Simulation summary

formula; symmetry; theory; result
ordered In0.75Al0.25Sb; Fmm2, orthorhombic; PBEsol+D3; "volume of the conventional unit cell 1055 Å³; number of atoms in the cell 32"
Ba2 Br6 Ge1; P31m, trigonal; r2SCAN+rVV10; cell volume V (Z = 1) 283.2 Å³
Ba1 Ce1 Ge2; Cmcm, orthorhombic; DFT-PBEsol; "cell volume 442.5 Å³; number of atoms in the cell 16"
O5 Rh1 Sr2; Pnma, orthorhombic; DFT (r2SCAN); unit-cell volume (32 atoms) 426.2 Å³